Calculated properties

compound	symmetry	method	remark	result
Ba3Dy4O9	R32	HSE06	4f moments left out	magnetic moment 0.00 μB/formula unit
Y3CoAg2	P4/mmm	r²SCAN+rVV10	another spin order may be lower	magnetic moment per formula unit 0.68 μB
Mg4TeSe2S	I-42m	r²SCAN+rVV10	-	magnetic moment 0.00 μB/formula unit
Ni2TeO6	P312	PBE	-	total spin moment 0.00 μB/formula unit
RbFeBr4	P4/mmm	LDA	-	total magnetic moment 0.00 μB per formula unit
NaCuH2	I-42d	r2SCAN	-	net moment 0.00 μB/formula unit
Mg4SnGe11Se24	P312	r2SCAN	-	magnetic moment per formula unit 0.00 μB
WCuSi	Cmcm	r2SCAN	-	magnetic moment 0.00 μB/formula unit
Mg2Ni3Ga	P-3m1	r2SCAN	-	total magnetic moment per formula unit 0.85 μB
MnTiVTe4	Cm	LDA	not the ground state	magnetic moment per formula unit 4.50 μB
Fe3CoMnNi	P4mm	optB88-vdW	doubtful; another spin order may be lower	magnetic moment per formula unit 5.14 μB
lanthanum iron oxide	Imma	HSE06	-	total spin moment 0.00 μB per formula unit